Calculated properties

Q: What does optB86b-vdW give for InSbS4 (P2/m)?
A: The unit cell volume is 137.3 Å³, the number of atoms in the cell is 6 and the volume per atom is 22.88 Å³.

Q: What does SCAN give for PdAg$_2$O$_2$ (Immm)?
A: The unit cell volume (Z = 2) is 135.5 Å³.

Q: What does r2SCAN give for NiCoIrV (Pmmm) (remark: doubtful)?
A: The unit cell volume (Z = 1) is 48.16 Å³.

Task: estimate the PET-OMat-S (machine-learned potential) result for TaCo$_2$O$_4$ (Imma).
Answer: unit cell volume (28 atoms) 325.2 Å³

Q: What does PET-OMat-S (machine-learned potential) give for WHfIn$_2$O$_7$ (Cm)?
A: The unit cell volume (22 atoms) is 343.3 Å³.

Q: What does EAM (force field) give for Pt7Ag (Fm-3m)?
A: The unit cell volume (Z = 4) is 481.2 Å³.

Q: What does GFN1-xTB (tight binding) give for GeSi3C3Sn (P3m1)?
A: The unit cell volume is 114.2 Å³ and the number of atoms in the cell is 8.

Q: What does HSEsol give for Au6InBi5 (R32)?
A: The unit cell volume (hexagonal axes, Z = 3) is 874.5 Å³.